DFT results

Compound; Symmetry; Functional; Result
MgFeInO4; Imma, no. 74; r²SCAN+U; "phonon cut-off frequency ν_max 685 cm⁻¹; phonon band center 359 cm⁻¹; Debye temp. (from avg. phonon frequency) 688 K; largest gap in the vibrational density of states (VDOS) 0 cm⁻¹; zero-point energy correction 66.7 meV atom⁻¹; constant-volume specific heat (Cv, 298 K) 0.518 kJ/(kg K)"
InCrSnF6; P3m1; r²SCAN+U+rVV10; "ΔE_hull 69 meV atom⁻¹; ρ 4.77 g cm⁻³; DFT+SOC formation energy -2.530 eV atom⁻¹"
Y6PdBr10; P-1, no. 2; r²SCAN+rVV10 and r²SCAN; mean LO phonon frequency ωLO 22 meV
LaAm2N3; C2/m, no. 12; r2SCAN; net magnetization 2.00 μB per atom
(CH3NH3)2ZnBr4; Cmce, no. 64; HSE06+D3; net magnetization 0.00 μB per atom
MgAg2SiS4; P-42m; MVS; theoretical band-gap energy 1.90 eV
MoGa; P4/nmm, no. 129; r2SCAN; "ħω_p (intraband, unscreened) 4.74 eV; minimum unscreened ħω_p over polarizations 3.36 eV; energy of the lowest plasmon mode 18.90 eV; solar-weighted absorptance of an optically thick sample 47 %; daylight transmittance of a 10 nm film 17 %; width of the photon-energy range with hyperbolic dispersion 0.00 eV"
PbCaS2; R-3m; PBEsol; static k value 26.6